Computed values

r2SCAN gives triclinic LiO6PU (#2) a minimum P–O interatomic distance of 1.53 Å, a minimum U–O interatomic distance of 1.80 Å and a minimum Li–O interatomic distance of 1.96 Å.